cubic rubidium hexaiodotellurate(IV) [Fm3̄m, #225] | r2SCAN+rVV10 | average electron effective mass: 0.27 mₑ
trigonal Sn₅Si₂C [P3m1, #156], 4 GPa | r2SCAN+SOC | average volume per atom: 24.7 Å3/atom
melt-quenched amorphous Ti-doped La₂O₃ (20 cation % Ti) | r2SCAN+rVV10 (remark: a learned potential made the glass) | vibrational specific heat (harmonic, T = 500 K): 0.411 kJ/(kg K) | vibrational specific heat (harmonic, T = 600 K): 0.420 kJ/(kg K)
orthorhombic Sr₃Ru₂Ge₇ [Cmmm, #65] | DFT-r2SCAN | lightness in the CIE L*a*b* color space: 75 | colour parameter a*: 3 | b* coordinate in CIELAB colour space: -1 | C* (CIELAB color): 3
Ba2Au6AlBi [R-3m] | DFT-r2SCAN | formation enthalpy: -0.60 eV/atom
C13H10BrN5O8 [P1] | r2SCAN+rVV10 | energy spacing of the two uppermost valence bands: 0.22 eV
monoclinic Hf₃ZrN₂ [C2/m, #12] | DFT-r2SCAN | lightness in the CIE L*a*b* color space: 73 | colour parameter a*: -1 | b* coordinate in CIELAB colour space: 3 | C* (CIELAB color): 3
trigonal SrMgAg₂Sn₂ [P3̄m1, #164] | DFT-r2SCAN | main component V_zz of the EFG tensor at Sr: -0.10 ×10²¹ V/m² | asymmetry parameter of the electric field gradient at Sr: 0.00 | Sr quadrupolar coupling constant C_Q (absolute value): 0.724 MHz | highest pure quadrupole resonance frequency of strontium: 0.121 MHz | main component V_zz of the EFG tensor at Mg: 0.33 ×10²¹ V/m² | asymmetry parameter of the electric field gradient at Mg: 0.00
hexagonal YbPtP [P6̄m2, #187] | DFT-r2SCAN | unscreened free-electron (Drude) plasma energy: 3.03 eV | total solar absorptance of an opaque surface: 48 % | ⟨ε_2^inter⟩ (800–2500 nm): 23
orthorhombic Ti₂IrGa [Cmmm, #65] | DFT-r2SCAN | ⟨ε_2^inter⟩ (800–2500 nm): 33
monoclinic AlAs₃O₉ [Cc, #9] | DFT-r2SCAN | energy above the hull (EAH): 29 meV atom⁻¹ | atomisation energy per atom: 4.53 eV/atom | mass density: 3.88 g/cm³
K2BC3N3 [Fdd2] | DFT-r2SCAN | shear elastic modulus: 9 GPa | elastic modulus (E): 23 GPa
orthorhombic ScPtCu₂ [Pmmn, #59] | DFT-r2SCAN | formation enthalpy: -0.61 eV/atom
tetragonal Cd₂Zn₃O₅ [P4/mmm, #123] | DFT-r2SCAN | formation enthalpy: -1.31 eV/atom
orthorhombic K₃TaO₄ [Pnma, #62], hydrogen at an interstitial site (Hᵢ) | the study of a defect (r2SCAN, against HSE06's band edges) | defect formation energy for a midgap Fermi level, minimized over the allowed atomic chemical potentials: 0.87 eV
monoclinic NaNpCl₆ [C2/m, #12] | r2SCAN+rVV10 | main component V_zz of the EFG tensor at Na: -0.36 ×10²¹ V/m² | asymmetry parameter of the electric field gradient at Na: 0.51 | Na quadrupolar coupling constant C_Q (absolute value): 0.899 MHz | highest pure quadrupole resonance frequency of sodium: 0.469 MHz
tetragonal NdZnAsO [P4/nmm, #129], mobile holes (h⁺) | r2SCAN + spin-orbit coupling (remark: The undoped crystal's own electrons and holes change the coefficient by 10 μV/K or more up to 10¹⁸ per cm³ at 900 K, and the second set's often at heavier doping and lower temperature too. Those values hang on the gap, and on giving electrons and holes the same relaxation time. r2SCAN usually makes a gap too narrow. In the DFT code and without spin-orbit coupling, HSE06 gives these bands a gap of 1.61 eV) | maximum PF/τ at 300 K: 12 ×10¹⁰ W/(m K² s) | maximum PF/τ at 600 K: 35 ×10¹⁰ W/(m K² s) | maximum PF/τ at 900 K: 57 ×10¹⁰ W/(m K² s)
monoclinic Bi₄Te₃Se₃ [Cm, #8] | r2SCAN+rVV10 and r2SCAN | average LO phonon energy: 17 meV
K2PaF7 [C2/c] | DFT-HSE06 | theoretical E_g (direct): 6.36 eV | theoretical fundamental gap including spin–orbit effects: 6.00 eV | theoretical lowest direct energy gap with spin–orbit effects: 6.00 eV
monoclinic LaY₂NpO₈ [P2/m, #10] | DFT-r2SCAN | mean La Bader volume: 17.1 Å³ | mean Y Bader volume: 12.3 Å³ | mean Np Bader volume: 13.1 Å³ | mean O Bader volume: 13.0 Å³
triclinic C₃H₃N₃S₃ [P1̄, #2] | DFT-r2SCAN | r2SCAN band gap without spin-orbit coupling: 2.19 eV
Y₂C(101̄4)/GeAsSe(001) interface | r2SCAN+rVV10 (remark: this method failed a lab check: work of separation) | interface separation energy: 2.16 J m-2
rhombohedral Rb₂AuI [R3̄m, #166] | GAM (remark: doubtful) | directionally averaged hole effective mass (harmonic mean): 3.118 mₑ
orthorhombic Sr₃Ag₃Zn₈ [Immm, #71] | DFT-r2SCAN | incompressibility: 56 GPa